According to DFT (PBEsol), Al$_{7}$As$_{2}$Sb$_{5}$ (space group R3m, #160) (+2% uniaxial strain along [11-20]) has a lowest ω$_{opt}$(Γ) (< 0 if imaginary) of 30.46 cm^-1.